barium cobalt phosphide BaCo2P2 in #154; r2SCAN meta-GGA; electron density of states mass: 3.5 m_e; effective density of conduction states at 300 K: 1.6e+20 per cm³; distance to the next conduction band: 0.00 eV; hole mass: 1.2 m_e; hole density of states mass: 4.1 m_e; effective density of valence states at 300 K: 2.1e+20 per cm³
strontium iridium niobium oxide Sr2IrNbO6 in #12; r2SCAN meta-GGA; electron density of states mass: 2.3 m_e; effective density of conduction states at 300 K: 8.5e+19 per cm³; distance to the next conduction band: 0.19 eV; hole mass: 2.2 m_e; hole density of states mass: 7.6 m_e; effective density of valence states at 300 K: 5.2e+20 per cm³
rhombohedral GaMo4Se8; r2SCAN meta-GGA; electron density of states mass: 3.3 m_e; effective density of conduction states at 300 K: 1.5e+20 per cm³; distance to the next conduction band of its spin: 0.80 eV; distance to the conduction bottom of the other spin: 0.75 eV; hole mass: 7.1 m_e; hole density of states mass: 7.7 m_e
NaBiGe2Cl8 in P-1; r2SCAN+rVV10; electron density of states mass: 1.9 m_e; effective density of conduction states at 300 K: 6.5e+19 per cm³; distance to the next conduction band: 0.16 eV; hole mass: 1.2 m_e; hole density of states mass: 1.4 m_e; effective density of valence states at 300 K: 4e+19 per cm³
K2PtCl3F in #38; r2SCAN+rVV10; electron density of states mass: 1.3 m_e; effective density of conduction states at 300 K: 3.8e+19 per cm³; distance to the next conduction band: 3.08 eV; hole mass: 1.6 m_e; hole density of states mass: 7.9 m_e; effective density of valence states at 300 K: 5.5e+20 per cm³
C2H3N3O5SZn2 in #62; r2SCAN+rVV10; electron density of states mass: 6.6 m_e; effective density of conduction states at 300 K: 4.3e+20 per cm³; distance to the next conduction band: 0.00 eV; hole mass: 3.4 m_e; hole density of states mass: 8.1 m_e; effective density of valence states at 300 K: 5.8e+20 per cm³
radium titanium fluoride RaTiF6 in #166; r2SCAN meta-GGA; electron density of states mass: 17 m_e; effective density of conduction states at 300 K: 1.7e+21 per cm³; distance to the next conduction band: 0.00 eV; hole mass: 3.6 m_e; hole density of states mass: 4.2 m_e; effective density of valence states at 300 K: 2.1e+20 per cm³
Rb2Al2P2S9 in #31; r2SCAN+rVV10; electron density of states mass: 3.3 m_e; effective density of conduction states at 300 K: 1.5e+20 per cm³; distance to the next conduction band: 0.00 eV; hole mass: 2.4 m_e; hole density of states mass: 3.5 m_e; effective density of valence states at 300 K: 1.6e+20 per cm³
rubidium copper mercury chloride Rb2Cu2HgCl6 in #12; r2SCAN+rVV10; electron density of states mass: 0.50 m_e; effective density of conduction states at 300 K: 8.8e+18 per cm³; distance to the next conduction band: 3.17 eV; hole mass: 2.1 m_e; hole density of states mass: 2.7 m_e; effective density of valence states at 300 K: 1.1e+20 per cm³
K5Li2PrF10 in Pnma; r2SCAN meta-GGA; electron density of states mass: 0.59 m_e; effective density of conduction states at 300 K: 1.2e+19 per cm³; distance to the next conduction band: 0.15 eV; hole mass: 16 m_e; hole density of states mass: 15 m_e; effective density of valence states at 300 K: 1.4e+21 per cm³
C13H11NO4 in #2; r2SCAN+rVV10; electron density of states mass: 8.1 m_e; effective density of conduction states at 300 K: 5.7e+20 per cm³; distance to the next conduction band: 0.05 eV; hole mass: 14 m_e; hole density of states mass: 9.7 m_e; effective density of valence states at 300 K: 7.6e+20 per cm³
BiNiO4 in I41md; r2SCAN+U; electron density of states mass: 0.30 m_e; effective density of conduction states at 300 K: 4.2e+18 per cm³; distance to the next conduction band of its spin: 0.24 eV; distance to the conduction bottom of the other spin: 0.04 eV; hole mass: 1.9 m_e; hole density of states mass: 1.2 m_e
Mg2Te2O7 in Cm; r2SCAN meta-GGA; electron density of states mass: 1.3 m_e; effective density of conduction states at 300 K: 3.7e+19 per cm³; distance to the next conduction band: 1.78 eV; hole mass: 2.2 m_e; hole density of states mass: 5.5 m_e; effective density of valence states at 300 K: 3.2e+20 per cm³
Ba6SnGe2 in Immm; r2SCAN meta-GGA; electron density of states mass: 1.2 m_e; effective density of conduction states at 300 K: 3.4e+19 per cm³; distance to the next conduction band of its spin: 0.02 eV; hole mass: 0.65 m_e; hole density of states mass: 1.9 m_e; effective density of valence states at 300 K: 6.7e+19 per cm³
Tl4SiSe4 in #15; r2SCAN+rVV10; electron density of states mass: 1.1 m_e; effective density of conduction states at 300 K: 3e+19 per cm³; distance to the next conduction band: 0.09 eV; hole mass: 1.2 m_e; hole density of states mass: 1.0 m_e; effective density of valence states at 300 K: 2.5e+19 per cm³
Prussian blue analogue CdPd(CN)6; r2SCAN meta-GGA; electron density of states mass: 5.3 m_e; effective density of conduction states at 300 K: 3.1e+20 per cm³; distance to the next conduction band: 0.11 eV; hole mass: 1.3 m_e; hole density of states mass: 9.5 m_e; effective density of valence states at 300 K: 7.3e+20 per cm³
Pb5Zr3Ti2O15 in R3m; r2SCAN meta-GGA; electron density of states mass: 14 m_e; effective density of conduction states at 300 K: 1.2e+21 per cm³; distance to the next conduction band: 0.00 eV; hole mass: 0.85 m_e; hole density of states mass: 2.2 m_e; effective density of valence states at 300 K: 8.4e+19 per cm³
rubidium strontium niobium oxide RbSr2Nb3O10 in #123; r2SCAN meta-GGA; electron density of states mass: 0.89 m_e; effective density of conduction states at 300 K: 2.1e+19 per cm³; distance to the next conduction band: 0.50 eV; hole mass: 3.6 m_e; hole density of states mass: 8.1 m_e; effective density of valence states at 300 K: 5.8e+20 per cm³
Ba2LaInO5 in Cmc21; r2SCAN meta-GGA; electron density of states mass: 0.44 m_e; effective density of conduction states at 300 K: 7.3e+18 per cm³; distance to the next conduction band: 0.86 eV; hole mass: 4.3 m_e; hole density of states mass: 8.2 m_e; effective density of valence states at 300 K: 5.9e+20 per cm³
Na4IrO4 in I4/m; r2SCAN meta-GGA; electron density of states mass: 15 m_e; effective density of conduction states at 300 K: 1.4e+21 per cm³; distance to the next conduction band of its spin: 0.00 eV; hole mass: 6.7 m_e; hole density of states mass: 5.8 m_e; effective density of valence states at 300 K: 3.5e+20 per cm³
NaScNb(PO4)3 in #161; r2SCAN meta-GGA; electron density of states mass: 12 m_e; effective density of conduction states at 300 K: 9.8e+20 per cm³; distance to the next conduction band: 0.00 eV; hole mass: 2.9 m_e; hole density of states mass: 3.0 m_e; effective density of valence states at 300 K: 1.3e+20 per cm³
CsZnBP2O8 in P-1; r2SCAN meta-GGA; electron density of states mass: 0.56 m_e; effective density of conduction states at 300 K: 1e+19 per cm³; distance to the next conduction band: 1.80 eV; hole mass: 16 m_e; hole density of states mass: 17 m_e; effective density of valence states at 300 K: 1.7e+21 per cm³
Tl4La3PuS8 in R-3m; r2SCAN+rVV10; electron density of states mass: 10 m_e; effective density of conduction states at 300 K: 8e+20 per cm³; distance to the next conduction band of its spin: 0.05 eV; hole density of states mass: 13 m_e; effective density of valence states at 300 K: 1.1e+21 per cm³; distance to the next valence band of its spin: 0.11 eV
CsVCl3 (cesium vanadium trichloride) in #194; r2SCAN+U+rVV10; electron density of states mass: 4.7 m_e; effective density of conduction states at 300 K: 2.5e+20 per cm³; distance to the next conduction band of its spin: 0.00 eV; hole mass: 14 m_e; hole density of states mass: 16 m_e; effective density of valence states at 300 K: 1.5e+21 per cm³
barium lanthanum fluoride Ba2LaF7 in #14; r2SCAN meta-GGA; electron density of states mass: 13 m_e; effective density of conduction states at 300 K: 1.2e+21 per cm³; distance to the next conduction band: 0.00 eV; hole mass: 5.0 m_e; hole density of states mass: 4.3 m_e; effective density of valence states at 300 K: 2.2e+20 per cm³
manganese tin vanadium fluoride MnSnVF6 in #163; r2SCAN+U; electron density of states mass: 0.44 m_e; effective density of conduction states at 300 K: 7.4e+18 per cm³; distance to the next conduction band of its spin: 1.08 eV; distance to the conduction bottom of the other spin: 0.11 eV; hole mass: 36 m_e; hole density of states mass: 14 m_e
SrMg14MnO16 in Pmmm; r2SCAN+U; electron density of states mass: 0.36 m_e; effective density of conduction states at 300 K: 5.3e+18 per cm³; distance to the next conduction band of its spin: 1.68 eV; hole mass: 7.8 m_e; hole density of states mass: 10 m_e; effective density of valence states at 300 K: 8.3e+20 per cm³
Ag3(PO4)2 in #1; r2SCAN meta-GGA; electron density of states mass: 2.6 m_e; effective density of conduction states at 300 K: 1e+20 per cm³; distance to the next conduction band of its spin: 0.15 eV; hole mass: 2.8 m_e; hole density of states mass: 3.2 m_e; effective density of valence states at 300 K: 1.5e+20 per cm³
K4SnSb2F14 in #2; r2SCAN meta-GGA; electron density of states mass: 2.8 m_e; effective density of conduction states at 300 K: 1.2e+20 per cm³; distance to the next conduction band: 0.77 eV; hole mass: 18 m_e; hole density of states mass: 13 m_e; effective density of valence states at 300 K: 1.2e+21 per cm³
CuF (copper(I) fluoride) in #141; r2SCAN meta-GGA; electron density of states mass: 1.7 m_e; effective density of conduction states at 300 K: 5.6e+19 per cm³; distance to the next conduction band: 0.30 eV; hole mass: 3.9 m_e; hole density of states mass: 5.5 m_e; effective density of valence states at 300 K: 3.2e+20 per cm³
Cs2RbSn2Br7 in I4/mmm; r2SCAN+rVV10; electron density of states mass: 0.80 m_e; effective density of conduction states at 300 K: 1.8e+19 per cm³; distance to the next conduction band: 0.00 eV; hole mass: 0.16 m_e; hole density of states mass: 0.44 m_e; effective density of valence states at 300 K: 7.4e+18 per cm³
KLiCu2Se2 in P-3m1; r2SCAN meta-GGA; electron density of states mass: 0.16 m_e; effective density of conduction states at 300 K: 1.6e+18 per cm³; distance to the next conduction band: 0.35 eV; hole mass: 0.53 m_e; hole density of states mass: 1.4 m_e; effective density of valence states at 300 K: 4e+19 per cm³